Calculated properties

We ran r²SCAN on the (110) surface of antiperovskite AlCe₃N (outermost layer 2 Ce, subsurface CeAlN) and found that its electron work function is 2.80 eV.
When the (110) surface of stannite-type copper iron tin selenide (outermost layer a half layer of Se, subsurface 2 Cu) is calculated with r²SCAN, the electron work function is 5.29 eV.
When the (110) surface of ZrHf₄N₅ (#87) (outermost layer a half layer of ZrN, subsurface HfN) is calculated with r²SCAN, the electron work function is 2.74 eV.
We ran r²SCAN on the (101̄1) surface of Zn₇Hf₆ (#166) (thickness t = 13.3 Å) and found that its electron work function is 3.74 eV.
We ran r²SCAN on the (101) surface of NiLaGeH (#129) (spin-paired calculation) and found that its electron work function is 3.89 eV.
We ran r²SCAN on the (112) surface of Y₂Si (#139) and found that its electron work function is 3.54 eV.
When the (110) surface of IrTiP (#216) is calculated with r²SCAN, the electron work function is 3.95 eV.
When the (110) surface of CsCl-type TcV (thickness t = 6.3 Å) is calculated with r²SCAN, the electron work function is 4.82 eV.
We ran r²SCAN on the (100) surface of Ge₃Se₄ (#12) (outermost layer 2 Se, subsurface Ge) and found that its electron work function is 5.39 eV.
We ran r²SCAN on the (111) surface of InNi₄Tm (#216) (outermost layer 3 Ni, subsurface Tm) and found that its electron work function is 4.83 eV.
We ran r²SCAN on the (0001) surface of In₂AuNi (#164) (outermost layer Au, subsurface In) and found that its electron work function is 4.28 eV.
We ran r²SCAN on the (110) surface of Ti2Ta3Mo4 (I4/mmm) and found that its electron work function is 4.70 eV.
When the (001) surface of Sn₃Pt₄MgSr₂ (#115) (outermost layer a half layer of Sr, subsurface Pt) is calculated with r²SCAN, the electron work function is 2.57 eV.
When the (010) surface of Pt₂KCsO₄ (#38) (thickness t = 7.6 Å) is calculated with HSE06, the electron work function is 3.95 eV.
We ran r²SCAN on the (0001) surface of ZrMoP (P-62m) (ending in Zr3P over Mo3P2) and found that its electron work function is 3.62 eV.
We ran r²SCAN on the (123̄2) surface of Pd₃MgCa₂ (#166) and found that its electron work function is 3.14 eV.
When the (0001) surface of Pt₂IrNi₂ (#166) is calculated with r²SCAN, the electron work function is 5.11 eV.
When the (101) surface of MnNi7As2 (I4/mmm) is calculated with r²SCAN, the electron work function is 4.48 eV.
We ran r²SCAN on the (111) surface of Be₁₃Ca (#226) (outermost layer 3 Be, subsurface Ca) and found that its electron work function is 3.89 eV.
We ran r²SCAN on the (001) surface of LaMgSi2 (I41/amd) (ending in Si over La) and found that its electron work function is 4.54 eV.
When the (111) surface of AlVMn₂ (#225) (outermost layer a half layer of Mn, subsurface Al) is calculated with r²SCAN, the electron work function is 3.85 eV.
We ran r²SCAN on the (110) surface of CuAu3 (Pm-3m) (ending in 2 Au over CuAu) and found that its electron work function is 5.02 eV.
When the (010) surface of Sn₄Ni₃ (#12) (outermost layer Sn4Ni3, subsurface Sn4Ni3) is calculated with r²SCAN, the electron work function is 4.56 eV.
We ran WC on the (112̄0) surface of Ga₂Pd₄LaCa (#187) (thickness t = 6.5 Å) and found that its electron work function is 3.27 eV.